When rhombohedral ordered In0.5Ga0.5O (R-3m, #166) is calculated with r²SCAN, the indium electric field gradient (Vzz) is 7.62 ×10²¹ V/m², the (Vxx − Vyy)/Vzz at the In site is 0.00, the absolute value of eQV_zz/h at the indium nucleus is 142 MHz, the position of the highest-frequency peak in the indium NQR spectrum is 23.7 MHz, the gallium electric field gradient (Vzz) is 3.08 ×10²¹ V/m² and the (Vxx − Vyy)/Vzz at the Ga site is 0.00.
We ran GGA-PBEsol on orthorhombic IrRh2Co2Pt3 (Fmmm, #69) and found that its ΔEf is -0.01 eV per atom.
We ran r²SCAN on YMgPd5As2 (P4/mmm) and found that its arsenic electric field gradient (Vzz) is 14.9 ×10²¹ V/m², its (Vxx − Vyy)/Vzz at the As site is 0.00, its absolute value of eQV_zz/h at the arsenic nucleus is 112 MHz and its position of the highest-frequency peak in the arsenic NQR spectrum is 55.9 MHz.
When orthorhombic Pd4Ga (Cmmm, #65) (keeping the Pd4Si lattice) is calculated with PET-OMat-S (machine-learned potential) (remark: without LO-TO splitting), the top zone-centre optical mode is 255 1/cm.
When a random alloy of LaTi0.25Sc0.75O3 (Pnma) is calculated with HSE, the theoretical band-gap energy is 2.37 eV.
When Sn-119 Mossbauer data on orthorhombic Ba3Zn4Sn4 (Immm, #71) is calculated with r²SCAN, the mean isomer shift δ with respect to CaSnO3 or SnO2 is 1.87 mm/s.
We ran GAM on tetragonal Sn4PbGeSi2 (I-4, #82) and found that its ΔEf is 0.20 eV per atom.
We ran r²SCAN+U on 15R-BaMnO3 (R-3m) and found that its shear modulus is 49.9 GPa, its E is 130 GPa, its Poisson's ratio ν is 0.30, its density ρ is 6.02 g/cm3, its bulk modulus of elasticity is 108 GPa and its Ranganathan–Ostoja-Starzewski anisotropy index is 1.8. Experimentally, BaMnO3 (β, hexagonal, P63/mmc) has a density of 6.07 g/cm³ (pycnometry).